Calculated properties

| Compound | Symmetry | System | Functional | Remark | Result |
|---|---|---|---|---|---|
| monoclinic NaTlCaO₃ | P2₁/m | - | DFT (r2SCAN) | - | number of 6s electrons per thallium atom in filled states 0.9; centroid of the occupied Tl 6s PDOS (E_VBM = 0) -5.08 eV; number of 6p electrons per thallium atom in filled states 0.8; centroid of the occupied Tl 6p PDOS (E_VBM = 0) -2.52 eV; number of 2p electrons per oxygen atom in filled states 5.1; centroid of the occupied O 2p PDOS (E_VBM = 0) -1.41 eV |
| triclinic ZnAl₂Te₃Se | P1 | - | r2SCAN+rVV10 | - | electron effective mass along [110] 0.17 m_0; effective mass of electrons at an angle of 16° to the normal of the ab plane 0.24 m_0; effective mass of electrons at an angle of 16° to [11̄0] 0.39 m_0 |
| La2Cu3Si5 | Ibam | - | DFT (r2SCAN) | - | free-carrier plasma frequency 3.96 eV; √⟨v_F²⟩ 6.35 ×10⁵ m/s; ρ0 × λ 21.4 ×10⁻¹⁶ Ω m²; minimum plasma frequency 2.71 eV; largest intraband plasma frequency 4.69 eV; ρλ along the most favorable axis 16.6 ×10⁻¹⁶ Ω m² |
| Ni₃Sn₄(201̄)/CaGeN₂(110) Schottky contact | - | - | r2SCAN+rVV10 with HSE06 band edges | this method failed a lab check: a barrier's change between two metals on one substrate | Schottky barrier Φn 2.27 eV; Schottky barrier Φp 1.74 eV |
| TaNi2B4 | Immm | - | DFT (r2SCAN) | - | unscreened Drude plasma energy 4.15 eV; lowest of the three principal unscreened plasma energies 2.78 eV; lowest plasmon energy ħω_pl 23.41 eV; fraction of incident sunlight absorbed by an opaque specimen 47 %; visible light transmittance of a 10 nm film 24 %; width of the energy range where the principal components of Re ε differ in sign 0.00 eV |
| SrB2S3O13 | Pnma | - | DFT (r2SCAN) | - | ⟨q_Bader⟩(Sr) 1.76 e; ⟨q_Bader⟩(B) 2.45 e; ⟨q_Bader⟩(S) 4.10 e; ⟨q_Bader⟩(O) -1.46 e |
| (111) cubic Mn₅GaSe₈ surface | F4̄3m | top layer a half layer of Se, then Se and 3 Mn | DFT (r2SCAN) | - | work function 5.4 eV |
| tetragonal Mg₂Rh₅GeB₂ | P4/mbm | - | DFT (r2SCAN) | - | 450 nm reflectance 43 %; 550 nm reflectance 49 %; 633 nm reflectance 47 %; 650 nm reflectance 47 % |
| Ag2Ga2Te3Se | C2 | - | r2SCAN+rVV10 | - | electron effective mass along a direction 10° from [100] 0.087 m_0; effective mass of electrons at an angle of 10° to the normal of the ab plane 0.099 m_0; b-axis electron effective mass 0.11 m_0 |
| (031) orthorhombic AuV₂S₄ surface | Imm2 | top layer S, then S and V, from the bulk band edges | DFT (r2SCAN) | - | VBM depth below vacuum 5.8 eV |
| monoclinic Ca₂CuInGeAs | P2₁/m | - | DFT (r2SCAN) | - | density 5.17 g cm⁻³; atomization energy per atom 3.53 eV per atom; N(EF) 0.225 per eV per atom |
| orthorhombic Li₃P₇ | P2₁2₁2₁ | - | DFT (r2SCAN) | signs depend on the cell's orientation | piezo coefficient d14 8.2 pC/N; piezo coefficient d25 10.2 pC/N; piezo coefficient d36 7.4 pC/N |